Simulation summary

BaAu2SnSe4 (C2221) by r2SCAN+rVV10 => C<sub>44</sub> 9.1 GPa, C<sub>55</sub> 19.8 GPa, C<sub>66</sub> 16.0 GPa
monoclinic Sr<sub>2</sub>AlGeAs (P2<sub>1</sub>/m) by r2SCAN+rVV10 => C<sub>44</sub> 22.1 GPa, C<sub>55</sub> 14.6 GPa, C<sub>66</sub> 23.0 GPa, C<sub>15</sub> 4.5 GPa, C<sub>25</sub> -0.9 GPa, C<sub>35</sub> 5.0 GPa
triclinic Ca<sub>2</sub>Cr<sub>3</sub>O<sub>8</sub> (P-1) by r2SCAN+U => C<sub>24</sub> -6.5 GPa, C<sub>25</sub> -21.8 GPa, C<sub>26</sub> 6.5 GPa, C<sub>34</sub> -6.6 GPa, C<sub>35</sub> -5.0 GPa, C<sub>36</sub> -4.9 GPa
orthorhombic LaZn<sub>3</sub>As<sub>3</sub> (Pnma) by r2SCAN meta-GGA => C<sub>44</sub> 47.4 GPa, C<sub>55</sub> 33.1 GPa, C<sub>66</sub> 32.0 GPa